First-principles data

Compound & Symmetry & Method & Result \\
\hline
CuAl3As2Te2 & P-4m2 & HSE06 & cell volume V (8 atoms) 201.4 Å³; volume per atom 25.17 Å³ \\
rhombohedral Al$_2$AsGa$_2$Sb$_3$ & R3m & PET-MAD-S 1.6 (machine-learned potential) & volume of the unit cell (hexagonal axes) 660.3 Å³; number of atoms in the cell 24 \\
monoclinic InSbSe$_2$ & C2/m & r2SCAN & cell volume V 488.6 Å³; number of atoms in the cell 16 \\
orthorhombic Fe$_2$Sn$_3$V & Cmmm & r2SCAN & unit cell volume 230.3 Å³; number of atoms in the cell 12; volume per atom 19.19 Å³ \\
PtPd & I41/amd & r2SCAN & volume of the conventional unit cell (8 atoms) 120.5 Å³; volume per atom 15.06 Å³ \\
CoNi3Te8 & R-3 & PBEsol & unit cell volume (hexagonal axes, 36 atoms) 743.6 Å³ \\
CsLiH2O2 & Pm & PBE & unit cell volume 95.30 Å³; number of formula units Z 1 \\
RuPtNi2 & P4/mmm & r2SCAN & unit-cell volume 49.93 Å³; number of formula units Z 1; volume per atom 12.48 Å³ \\